Computed values

Nb₈Re (I4/mmm, tetragonal) (at 16 GPa) was studied in DFT (r2SCAN), where its atomic volume equals 16.3 Å3/atom.

Y3Fe4GaO12 (I-42d) was studied in r²SCAN+U, where its atomic volume equals 11.8 Å3/atom.

Within DFT (r2SCAN), Hf₈ON₂ (C2/m, monoclinic) is found to have an unsigned quadrupole coupling constant (QCC) of N of 1.34 MHz and a position of the highest-frequency peak in the nitrogen NQR spectrum of 1.14 MHz.

Within DFT (r2SCAN), the 119Sn Mössbauer spectrum of MnSnO(PO4) (P-1) is found to have a δ_IS (Sn, rel. to CaSnO₃ or SnO₂) of 1.11 mm/s, a Sn quadrupole splitting of 1.64 mm/s, a V_zz at the Sn nucleus of -18.4 ×10²¹ V/m² and an EFG asymmetry parameter η at the Sn site of 0.70.

B2NP (P-4m2) was studied in DFT-LDA, where its electron effective mass equals 0.23 m0.

K2NiP2 (Cmcm) was studied in r²SCAN+rVV10, where its compression modulus equals 30 GPa.

Within HISS, Mo3Hg (Pm-3n) is found to have a calculated energy band gap of 0.00 eV.

In₃PAs₂ (I4/mmm, tetragonal) was studied in MACE-MPA-0 (machine-learned potential), where its lowest optical-branch frequency at the BZ center (negative for an imaginary mode) equals 31.15 cm^-1.

Within DFT (r2SCAN), BaLuCuFeO5 (P4mm) is found to have a Néel temperature T_N of 434 K, a MFA critical temperature T_c of 814 K, a Curie-Weiss temperature θ_CW of -831 K, a width of the magnon spectrum of 467 meV, a maximum magnon velocity v_max of 46 km s⁻¹ and a minimum magnon velocity v_min of 16 km s⁻¹.

Within DFT (r2SCAN), BaCa₃(CO₃)₄ (R32, rhombohedral) is found to have an unsigned quadrupole coupling constant (QCC) of Ca of 1.07 MHz and a position of the highest-frequency peak in the calcium NQR spectrum of 0.216 MHz.

Within DFT (r2SCAN), SrV₂As₂ (I4/mmm, tetragonal) is found to have an ε_2^inter(0.5 eV) of 20, an ε_2^inter(0.75 eV) of 14, an ε_2^inter(1 eV) of 15, an ε_2^inter(1.25 eV) of 12, an ε_2^inter(1.5 eV) of 10 and an ε_2^inter(2 eV) of 9.9.

Within hybrid DFT (HSE06), La3GaO6 (Cmc21) is found to have a calculated energy band gap of 5.51 eV.

MgZnSnO4 (Imma) was studied in DFT (r2SCAN), where its unsigned quadrupole coupling constant (QCC) of Zn equals 6.97 MHz, its position of the highest-frequency peak in the zinc NQR spectrum equals 1.91 MHz, its V_zz at the Sn nucleus equals -10.1 ×10²¹ V/m² and its EFG asymmetry parameter η at the Sn site equals 0.57.

Within DFT (r2SCAN), Sr₃RhTi₂O₉ (P4/mmm, tetragonal) is found to have an average QTAIM charge of Sr of 1.64 e, an average QTAIM charge of Rh of 1.68 e, an average QTAIM charge of Ti of 2.33 e and an average QTAIM charge of O of -1.25 e.

Within DFT (r2SCAN), a germanium-on-gallium substitution in MgGaAlO₄ (C2/m, monoclinic) (1 in 6) is found to have a lattice parameter a of 9.366 angstrom, a length of lattice vector b of 2.835 angstrom, a c-axis length of 9.576 angstrom, a mean distance between the dopant and its 6 nearest neighbours of 2.069 angstrom and a lattice volume change on a per-atom basis of 1.493 %.

Within DFT (r2SCAN), alpha-LiSiON (remark: signs depend on the cell's orientation) is found to have an EO coefficient r33 of -1.46 pm/V, an EO coefficient r51 of 0.20 pm/V, an EO coefficient r42 of 0.20 pm/V, an EO coefficient r13 of -0.19 pm/V and an EO coefficient r23 of 0.17 pm/V.

Within r²SCAN-L, Pb substituting for Ti in AlB2-type TiB2 (P6/mmm) (1 in 8) is found to have a substitution energy of 9.62 eV.

A dilute Cu dopant in L12 Mn₃Ir (Pm3̄m, cubic) was studied in DFT (r2SCAN) (remark: it replaces Ir), where its enthalpy of solution at saturation equals 0.09 eV and its ΔV on adding the solute equals -0.3 Å³ per solute atom.

sodalite-type Sr₄Al₆O₁₂Se was studied in DFT (r2SCAN), where its G-modulus equals 35 GPa and its Young's modulus equals 92 GPa.

Conduction-band electrons in ZnIn₂Se₄ (I4̄, tetragonal) was studied in HSE06 + spin-orbit coupling, where its 900 K Seebeck coefficient when doped to 1e+18 carriers per cubic centimeter equals -405 uV/K, its 900 K Seebeck coefficient when doped to 1e+19 carriers per cubic centimeter equals -216 uV/K and its 900 K Seebeck coefficient when doped to 1e+20 carriers per cubic centimeter equals -78 uV/K.

Within PBEsol+DMFT, the Fe₃B₂ (101) surface (P4/mbm, tetragonal) (3.8 Å film) is found to have a highest long-lived on-site d-electron moment in the paramagnetic (PM) phase of 1.913 Bohr magnetons, a maximum instantaneous local moment of a d shell of 2.409 Bohr magnetons and a m*/m_band of 3.482.

Within DFT (r2SCAN), Ca₅ScZn₆ (Cmmm, orthorhombic) is found to have a lightness (L*) of 76, a CIE a* of 1, a b* (CIELAB color) of -3 and a chroma in the CIE L*a*b* colour space of 3.

TaPt₂ (Cmcm, orthorhombic) was studied in DFT (r2SCAN), where its compression modulus equals 265 GPa.

Within DFT (PBEsol), Hg₆S₅Te (P3m1, trigonal) is found to have a lowest optical-branch frequency at the BZ center (negative for an imaginary mode) of 13.26 cm^-1.